crystal	space group	functional	result
AlAs2In3N2	C2	DFT-r2SCAN	cell volume V 311.7 Å³; number of formula units Z 2
ZnHfN2	Pna21	r2SCAN+rVV10	cell volume V (16 atoms) 212.6 Å³
Ga4Ta2Y	I4/mmm	DFT-r2SCAN	unit-cell volume 248.8 Å³; number of formula units Z 2
Mn2Se4Si	Cmmm	MACE-MPA-0 (machine-learned potential)	cell volume 301.0 Å³; number of formula units Z 2
Li3NiP2Sr	R3m	DFT-r2SCAN	unit cell volume (hexagonal axes) 341.9 Å³; number of atoms in the cell 21
rocksalt strontium oxide	Fm-3m	PBEsol+D3(BJ)	unit cell volume 130.8 Å³; number of formula units Z 4
barium pyroborate (Ba2B2O5)	P-1	DFT-r2SCAN	cell volume V 283.7 Å³; number of atoms in the cell 18
lanthanum fluorosulfide (LaSF)	P-6m2	SevenNet-0 (machine-learned potential)	volume of the unit cell (3 atoms) 60.81 Å³
Li2PaPuSe4	P2/m	DFT-r2SCAN	unit cell volume 192.8 Å³; number of atoms in the cell 8
dimolybdenum carbide (Mo2C)	Pbcn	PET-MAD-S 1.6 (machine-learned potential)	unit-cell volume (Z = 4) 149.2 Å³; volume per atom 12.44 Å³
Ru6IrB3	P63mc	DFT-r2SCAN	unit cell volume (Z = 2) 228.2 Å³; volume per atom 11.41 Å³
Ni2MoO4	Fd-3m	r2SCAN+U	volume of the conventional unit cell (56 atoms) 609.3 Å³
Fe2O3	P63/mmc	r2SCAN+U	unit cell volume (10 atoms) 107.1 Å³
Ba2O3Pd	Immm	DFT-HSE06	unit cell volume (Z = 2) 208.4 Å³
AlB2-type niobium diboride	-	CHGNet 0.3.0 (machine-learned potential)	unit cell volume (Z = 1) 28.27 Å³
AgAuSn	F-43m	SevenNet-0 (machine-learned potential)	unit cell volume 280.6 Å³; number of atoms in the cell 12; volume per atom 23.39 Å³
AsLa8Sb3Te4	R-3m	r2SCAN+rVV10	unit cell volume (hexagonal axes) 1615 Å³; number of atoms in the cell 48
STaTe3Ti	P3m1	rVV10	unit cell volume (6 atoms) 155.9 Å³
Al4CSO3	Cmc21	DFT-r2SCAN	unit cell volume (36 atoms) 485.6 Å³; volume per atom 13.49 Å³
γ-Ca2SiO4	Pnma	DFT-PBEsol	cell volume 382.0 Å³; number of atoms in the cell 28; volume per atom 13.64 Å³
Mg6PtRh5	Immm	DFT-r2SCAN	unit cell volume 355.7 Å³; number of formula units Z 2
Ca2Ge3SnTe6	Pm	rev-vdW-DF2	unit cell volume 368.5 Å³; number of atoms in the cell 12
Cd3PbSeTe3	R3m	DFT (LDA)	unit cell volume (hexagonal axes) 819.7 Å³; number of atoms in the cell 24; volume per atom 34.16 Å³
B2O5PbSZr	P1	DFT (LDA)	unit cell volume (10 atoms) 133.2 Å³; volume per atom 13.32 Å³
Sc2Pd2Sn	P4/mbm	PET-OMat-S (machine-learned potential)	cell volume (Z = 2) 193.7 Å³; volume per atom 19.37 Å³
Hg4SeTe4Zn	I-4m2	AM05	volume of the unit cell (20 atoms) 633.8 Å³
KCuMnS2	I-4m2	MACE-MPA-0 (machine-learned potential)	unit cell volume 216.9 Å³; number of atoms in the cell 10
B4Mo3V	P-1	DFT-r2SCAN	volume of the unit cell 160.4 Å³; number of formula units Z 2
PtAlIn3Ga	I212121	DFT-r2SCAN	conventional cell volume (Z = 4) 521.0 Å³
Ag2HgI2S	Cmc21	DFT-PBEsol	unit cell volume (24 atoms) 722.2 Å³
C4H10TeS2Br4	P1	r2SCAN+D4	volume of the unit cell (Z = 1) 337.7 Å³; volume per atom 16.08 Å³
SSc6Se2	P-31m	r2SCAN+rVV10	unit cell volume (9 atoms) 196.2 Å³